Task: estimate the GGA-PBE result for FeAsO4 [I-4].
Answer: volume of the conventional unit cell 227.2 Å³ and number of atoms in the cell 12

Q: What does r²SCAN give for AgCuF₆ (silver copper fluoride) [P312]?
A: The volume of the conventional unit cell (8 atoms) is 94.80 Å³.

Q: What does r²SCAN give for TiWSe (titanium tungsten selenide) [P4/nmm]?
A: The volume of the conventional unit cell (6 atoms) is 107.9 Å³.

Task: estimate the PET-OMat-S (machine-learned potential) result for Ag2Al3 [I4/mmm].
Answer: volume of the conventional unit cell (Z = 2) 168.9 Å³ and volume per atom 16.89 Å³